Computed values

monoclinic K<sub>2</sub>O<sub>5</sub>S<sub>2</sub> (P2<sub>1</sub>/m) (under biaxial strain of -2.25% in the (001) plane) was studied in SCAN0, where its theoretical smallest valence-to-conduction band gap at the same k-point equals 5.973 eV.

Within DFT-r2SCAN, orthorhombic lithium zinc fluorosulfate (Pnma) is found to have a Frohlich constant for electrons of 3.04, an electron polaron binding energy of 191 meV, an electron-polaron mass m<sub>pol</sub> of 1.0 mₑ, a hole Fröhlich parameter α<sub>h</sub> of 6.09 and an average ħω_LO of 60 meV.

tetragonal La<sub>2</sub>Li<sub>2</sub>O<sub>2</sub>SeTe (P4mm) was studied in DFT-r2SCAN, where its mean atoms-in-molecules (AIM) basin volume for Li equals 3.7 Å³, its mean atoms-in-molecules (AIM) basin volume for La equals 20.3 Å³, its mean atoms-in-molecules (AIM) basin volume for O equals 13.7 Å³, its mean atoms-in-molecules (AIM) basin volume for Te equals 47.1 Å³ and its mean atoms-in-molecules (AIM) basin volume for Se equals 40.3 Å³.

Within DFT-r2SCAN, CoNiRhPt (I-4m2) is found to have a magnetization of 1.01 T and a Fermi-level spin polarization of -51 %.